DFT results

RbPu2Br6 (space group P-31m, trigonal) by r2SCAN+rVV10 → conduction-band density-of-states effective mass 18 mₑ, effective density of states in the conduction band at room temperature 1.9e+21 per cm³, spacing of the two lowest conduction bands in the spin channel of the CBM 0.19 eV, hole density-of-states effective mass 22 mₑ, hole effective density of states (Nv) at room temperature 2.6e+21 per cm³, splitting between the top valence band and the next same-spin band 0.43 eV
BI3 (space group P6_3/m, hexagonal) by r2SCAN+rVV10 → conduction-band density-of-states effective mass 3.0 mₑ, effective density of states in the conduction band at room temperature 1.3e+20 per cm³, gap to the next-higher conduction band 0.00 eV, hole eff. mass 2.1 mₑ, hole density-of-states effective mass 7.5 mₑ, hole effective density of states (Nv) at room temperature 5.1e+20 per cm³
Sr(NO3)2 (space group Fdd2, orthorhombic) by r²SCAN → conduction-band density-of-states effective mass 6.1 mₑ, effective density of states in the conduction band at room temperature 3.8e+20 per cm³, gap to the next-higher conduction band 0.00 eV, hole eff. mass 18 mₑ, hole density-of-states effective mass 17 mₑ, hole effective density of states (Nv) at room temperature 1.8e+21 per cm³
Mg14MnCrO16 (space group Pmmm, orthorhombic) by r2SCAN+U → conduction-band density-of-states effective mass 0.69 mₑ, effective density of states in the conduction band at room temperature 1.4e+19 per cm³, spacing of the two lowest conduction bands in the spin channel of the CBM 0.03 eV, hole eff. mass 12 mₑ, hole density-of-states effective mass 10 mₑ, hole effective density of states (Nv) at room temperature 8.5e+20 per cm³
BaAgTeBr (space group P4/nmm) by r2SCAN+rVV10 → conduction-band density-of-states effective mass 0.36 mₑ, effective density of states in the conduction band at room temperature 5.5e+18 per cm³, gap to the next-higher conduction band 0.86 eV, hole eff. mass 0.90 mₑ, hole density-of-states effective mass 0.96 mₑ, hole effective density of states (Nv) at room temperature 2.4e+19 per cm³
Cs2Rb2HgSb2 (space group R-3m, rhombohedral) by r2SCAN+rVV10 → conduction-band density-of-states effective mass 0.29 mₑ, effective density of states in the conduction band at room temperature 3.9e+18 per cm³, gap to the next-higher conduction band 0.83 eV, hole eff. mass 2.7 mₑ, hole density-of-states effective mass 8.1 mₑ, hole effective density of states (Nv) at room temperature 5.8e+20 per cm³
KScGeCl6 (space group P-31c, trigonal) by r2SCAN+rVV10 → conduction-band density-of-states effective mass 36 mₑ, effective density of states in the conduction band at room temperature 5.4e+21 per cm³, gap to the next-higher conduction band 0.00 eV, hole eff. mass 17 mₑ, hole density-of-states effective mass 22 mₑ, hole effective density of states (Nv) at room temperature 2.6e+21 per cm³
LiYNiGe (space group F-43m, cubic) by r²SCAN → conduction-band density-of-states effective mass 3.1 mₑ, effective density of states in the conduction band at room temperature 1.4e+20 per cm³, gap to the next-higher conduction band 1.91 eV, hole eff. mass 0.35 mₑ, hole density-of-states effective mass 2.0 mₑ, hole effective density of states (Nv) at room temperature 7.3e+19 per cm³
C11H8N2 (space group Fdd2, orthorhombic) by r2SCAN+rVV10 → conduction-band density-of-states effective mass 14 mₑ, effective density of states in the conduction band at room temperature 1.3e+21 per cm³, gap to the next-higher conduction band 0.00 eV, hole eff. mass 9.3 mₑ, hole density-of-states effective mass 10 mₑ, hole effective density of states (Nv) at room temperature 8.2e+20 per cm³
CuVS2 (space group R3m, rhombohedral) by r²SCAN → conduction-band density-of-states effective mass 4.9 mₑ, effective density of states in the conduction band at room temperature 2.7e+20 per cm³, spacing of the two lowest conduction bands in the spin channel of the CBM 0.28 eV, hole eff. mass 3.2 mₑ, hole density-of-states effective mass 4.9 mₑ, hole effective density of states (Nv) at room temperature 2.8e+20 per cm³
NaAgO (space group I4/mmm, tetragonal) by r²SCAN → conduction-band density-of-states effective mass 0.66 mₑ, effective density of states in the conduction band at room temperature 1.4e+19 per cm³, gap to the next-higher conduction band 1.40 eV, hole eff. mass 4.6 mₑ, hole density-of-states effective mass 4.1 mₑ, hole effective density of states (Nv) at room temperature 2.1e+20 per cm³
ScVPt2Sn2 (space group Pmn2_1, orthorhombic) by r²SCAN → conduction-band density-of-states effective mass 4.5 mₑ, effective density of states in the conduction band at room temperature 2.4e+20 per cm³, spacing of the two lowest conduction bands in the spin channel of the CBM 0.00 eV, hole eff. mass 2.6 mₑ, hole density-of-states effective mass 4.9 mₑ, hole effective density of states (Nv) at room temperature 2.8e+20 per cm³
Ag2CdGeTeSe3 (space group Cm, monoclinic) by r2SCAN+rVV10 → conduction-band density-of-states effective mass 0.064 mₑ, effective density of states in the conduction band at room temperature 4e+17 per cm³, gap to the next-higher conduction band 1.86 eV, hole eff. mass 0.46 mₑ, hole density-of-states effective mass 1.1 mₑ, hole effective density of states (Nv) at room temperature 2.8e+19 per cm³
Ca4Fe9O17 (space group P1, triclinic) by r2SCAN+U → conduction-band density-of-states effective mass 5.7 mₑ, effective density of states in the conduction band at room temperature 3.5e+20 per cm³, spacing of the two lowest conduction bands in the spin channel of the CBM 0.06 eV, hole eff. mass 3.1 mₑ, hole density-of-states effective mass 5.8 mₑ, hole effective density of states (Nv) at room temperature 3.5e+20 per cm³
Ra2NCl (space group R-3m, rhombohedral) by r2SCAN+rVV10 → conduction-band density-of-states effective mass 1.3 mₑ, effective density of states in the conduction band at room temperature 3.7e+19 per cm³, gap to the next-higher conduction band 1.55 eV, hole eff. mass 1.7 mₑ, hole density-of-states effective mass 4.5 mₑ, hole effective density of states (Nv) at room temperature 2.4e+20 per cm³
Ag2Mg3F8 (space group C2/m) by r²SCAN → conduction-band density-of-states effective mass 0.59 mₑ, effective density of states in the conduction band at room temperature 1.1e+19 per cm³, gap to the next-higher conduction band 3.47 eV, hole eff. mass 21 mₑ, hole density-of-states effective mass 17 mₑ, hole effective density of states (Nv) at room temperature 1.8e+21 per cm³
KLi2BO3 (space group Pnma) by r²SCAN → conduction-band density-of-states effective mass 0.58 mₑ, effective density of states in the conduction band at room temperature 1.1e+19 per cm³, gap to the next-higher conduction band 1.82 eV, hole eff. mass 9.1 mₑ, hole density-of-states effective mass 15 mₑ, hole effective density of states (Nv) at room temperature 1.5e+21 per cm³
RbCuNpSe3 (space group Cmcm, orthorhombic) by r2SCAN+rVV10 → conduction-band density-of-states effective mass 5.4 mₑ, effective density of states in the conduction band at room temperature 3.2e+20 per cm³, spacing of the two lowest conduction bands in the spin channel of the CBM 0.01 eV, hole eff. mass 2.9 mₑ, hole density-of-states effective mass 4.5 mₑ, hole effective density of states (Nv) at room temperature 2.4e+20 per cm³
C10H11N3O3 (space group P-1) by r2SCAN+rVV10 → conduction-band density-of-states effective mass 7.6 mₑ, effective density of states in the conduction band at room temperature 5.2e+20 per cm³, gap to the next-higher conduction band 0.01 eV, hole eff. mass 6.4 mₑ, hole density-of-states effective mass 6.8 mₑ, hole effective density of states (Nv) at room temperature 4.5e+20 per cm³
Sn2SF2 (space group C2/m) by r2SCAN+rVV10 → conduction-band density-of-states effective mass 1.0 mₑ, effective density of states in the conduction band at room temperature 2.7e+19 per cm³, gap to the next-higher conduction band 0.61 eV, hole eff. mass 0.71 mₑ, hole density-of-states effective mass 0.88 mₑ, hole effective density of states (Nv) at room temperature 2.1e+19 per cm³
Li2FeO3 (space group C2/m) by r2SCAN+U → conduction-band density-of-states effective mass 6.5 mₑ, effective density of states in the conduction band at room temperature 4.1e+20 per cm³, spacing of the two lowest conduction bands in the spin channel of the CBM 0.16 eV, hole eff. mass 4.2 mₑ, hole density-of-states effective mass 12 mₑ, hole effective density of states (Nv) at room temperature 1.1e+21 per cm³
Cu3MgMn4O12 (space group Im-3, cubic) by r2SCAN+U → conduction-band density-of-states effective mass 1.3 mₑ, effective density of states in the conduction band at room temperature 3.7e+19 per cm³, spacing of the two lowest conduction bands in the spin channel of the CBM 0.00 eV, exchange splitting between the conduction band minima of the two spin channels 1.29 eV, hole eff. mass 1.2 mₑ, hole density-of-states effective mass 1.4 mₑ
Ga2AlN3 (space group Imm2, orthorhombic) by r²SCAN → conduction-band density-of-states effective mass 0.23 mₑ, effective density of states in the conduction band at room temperature 2.8e+18 per cm³, gap to the next-higher conduction band 3.05 eV, hole eff. mass 1.0 mₑ, hole density-of-states effective mass 2.0 mₑ, hole effective density of states (Nv) at room temperature 7.3e+19 per cm³
Ca3Cr3(PO4)4 (space group P-1, triclinic) by r2SCAN+U → conduction-band density-of-states effective mass 15 mₑ, effective density of states in the conduction band at room temperature 1.4e+21 per cm³, spacing of the two lowest conduction bands in the spin channel of the CBM 0.00 eV, exchange splitting between the conduction band minima of the two spin channels 0.03 eV, hole eff. mass 13 mₑ, hole density-of-states effective mass 9.2 mₑ
AgGeO(AsO4) (space group C2/c, monoclinic) by r²SCAN → conduction-band density-of-states effective mass 0.32 mₑ, effective density of states in the conduction band at room temperature 4.5e+18 per cm³, gap to the next-higher conduction band 2.32 eV, hole eff. mass 4.3 mₑ, hole density-of-states effective mass 4.2 mₑ, hole effective density of states (Nv) at room temperature 2.1e+20 per cm³
Ac2Pa2O7 (space group Fd-3m, cubic) by r²SCAN → conduction-band density-of-states effective mass 36 mₑ, effective density of states in the conduction band at room temperature 5.5e+21 per cm³, gap to the next-higher conduction band 0.00 eV, hole eff. mass 2.8 mₑ, hole density-of-states effective mass 2.5 mₑ, hole effective density of states (Nv) at room temperature 1e+20 per cm³
poitevinite (CuSO4·H2O) by r2SCAN+rVV10 → conduction-band density-of-states effective mass 16 mₑ, effective density of states in the conduction band at room temperature 1.6e+21 per cm³, spacing of the two lowest conduction bands in the spin channel of the CBM 0.09 eV, hole eff. mass 21 mₑ, hole density-of-states effective mass 15 mₑ, hole effective density of states (Nv) at room temperature 1.4e+21 per cm³
Na2PdC2 (space group P-3m1, trigonal) by r²SCAN → conduction-band density-of-states effective mass 0.62 mₑ, effective density of states in the conduction band at room temperature 1.2e+19 per cm³, gap to the next-higher conduction band 2.23 eV, hole eff. mass 0.83 mₑ, hole density-of-states effective mass 4.8 mₑ, hole effective density of states (Nv) at room temperature 2.7e+20 per cm³
AgBiW2O8 (space group C2/m) by r²SCAN → conduction-band density-of-states effective mass 3.5 mₑ, effective density of states in the conduction band at room temperature 1.6e+20 per cm³, gap to the next-higher conduction band 0.01 eV, hole eff. mass 5.0 mₑ, hole density-of-states effective mass 6.9 mₑ, hole effective density of states (Nv) at room temperature 4.6e+20 per cm³
MgCd2Se3 (space group Imm2, orthorhombic) by r2SCAN+rVV10 → conduction-band density-of-states effective mass 0.15 mₑ, effective density of states in the conduction band at room temperature 1.5e+18 per cm³, gap to the next-higher conduction band 2.72 eV, hole eff. mass 0.85 mₑ, hole density-of-states effective mass 1.5 mₑ, hole effective density of states (Nv) at room temperature 4.7e+19 per cm³
ZnS (space group P3m1) by r²SCAN → conduction-band density-of-states effective mass 0.20 mₑ, effective density of states in the conduction band at room temperature 2.3e+18 per cm³, gap to the next-higher conduction band 0.01 eV, hole eff. mass 1.4 mₑ, hole density-of-states effective mass 1.8 mₑ, hole effective density of states (Nv) at room temperature 6.3e+19 per cm³; vs experimental value: ZnS (phase not stated): hole mass 0.59 m_e
MgMn3O(PO4)3 (space group P2_1/m, monoclinic) by r2SCAN+U → conduction-band density-of-states effective mass 5.1 mₑ, effective density of states in the conduction band at room temperature 2.8e+20 per cm³, spacing of the two lowest conduction bands in the spin channel of the CBM 0.01 eV, hole eff. mass 24 mₑ, hole density-of-states effective mass 9.5 mₑ, hole effective density of states (Nv) at room temperature 7.3e+20 per cm³